DFT results

the La-Zn-Al compound La₃ZnAl₂ [P4/mmm] was studied in r2SCAN meta-GGA, where its colour CIELAB (L*) equals 82, its colour CIELAB (a*) equals -2, its colour CIELAB (b*) equals -5 and its colour CIELAB (C*) equals 6. Within r2SCAN+rVV10, the silver gold telluride Ag₅AuTe₆ [C2/m] is found to have a colour CIELAB (L*) of 79, a colour CIELAB (a*) of 17, a colour CIELAB (b*) of 45 and a colour CIELAB (C*) of 48. the Co-Ga-Al compound CoGa₂Al₆ [P6̄2m] was studied in r2SCAN meta-GGA, where its colour CIELAB (L*) equals 86, its colour CIELAB (a*) equals 2, its colour CIELAB (b*) equals -3 and its colour CIELAB (C*) equals 4. Cr3Mn [P4/mmm] was studied in r2SCAN meta-GGA, where its colour CIELAB (L*) equals 71, its colour CIELAB (a*) equals 2, its colour CIELAB (b*) equals -3 and its colour CIELAB (C*) equals 4. ordered BiSb₀.₅As₀.₅ [R3m] was studied in r2SCAN+rVV10, where its colour CIELAB (L*) equals 81, its colour CIELAB (a*) equals -2, its colour CIELAB (b*) equals -4 and its colour CIELAB (C*) equals 4. the magnesium rhodium iridium germanide Mg₄RhIrGe₂ [P6̄m2] was studied in r2SCAN meta-GGA, where its colour CIELAB (L*) equals 78, its colour CIELAB (a*) equals -2, its colour CIELAB (b*) equals 4 and its colour CIELAB (C*) equals 4. Within r2SCAN meta-GGA, the Nb-Mo compound Nb₃Mo [P4/mmm] is found to have a colour CIELAB (L*) of 81, a colour CIELAB (a*) of 0.00, a colour CIELAB (b*) of -2 and a colour CIELAB (C*) of 2. Within r2SCAN meta-GGA, the Zr-Ag-Sn compound Zr₂AgSn [P4/mmm] is found to have a colour CIELAB (L*) of 72, a colour CIELAB (a*) of 0.00, a colour CIELAB (b*) of 1 and a colour CIELAB (C*) of 1. HfZrPd2 [Amm2] was studied in r2SCAN meta-GGA, where its colour CIELAB (L*) equals 77, its colour CIELAB (a*) equals 1, its colour CIELAB (b*) equals 7 and its colour CIELAB (C*) equals 7. NiSbP [P213] was studied in r2SCAN meta-GGA, where its colour CIELAB (L*) equals 83, its colour CIELAB (a*) equals 1, its colour CIELAB (b*) equals 0.00 and its colour CIELAB (C*) equals 1. VCr2Ni9 [P4/mmm] was studied in r2SCAN meta-GGA, where its colour CIELAB (L*) equals 85, its colour CIELAB (a*) equals 0.00, its colour CIELAB (b*) equals -2 and its colour CIELAB (C*) equals 2. the Sc-Zr-Co compound ScZr₆Co₂ [Immm] was studied in r2SCAN meta-GGA, where its colour CIELAB (L*) equals 80, its colour CIELAB (a*) equals -1, its colour CIELAB (b*) equals 1 and its colour CIELAB (C*) equals 1. Ca2Ni4GaSn3 [P-4m2] was studied in r2SCAN meta-GGA, where its colour CIELAB (L*) equals 80, its colour CIELAB (a*) equals 1, its colour CIELAB (b*) equals 14 and its colour CIELAB (C*) equals 14. the Nb-W compound Nb₃W [Fm3̄m] was studied in r2SCAN meta-GGA, where its colour CIELAB (L*) equals 79, its colour CIELAB (a*) equals 1, its colour CIELAB (b*) equals 0.00 and its colour CIELAB (C*) equals 1. Within r2SCAN meta-GGA, La6Mg5Zn [Cmmm] is found to have a colour CIELAB (L*) of 82, a colour CIELAB (a*) of 2, a colour CIELAB (b*) of 0.00 and a colour CIELAB (C*) of 2. Ba₃AlSb₂O₉ [P3̄m1] was studied in r2SCAN meta-GGA, where its colour CIELAB (L*) equals 38, its colour CIELAB (a*) equals 3, its colour CIELAB (b*) equals 7 and its colour CIELAB (C*) equals 7.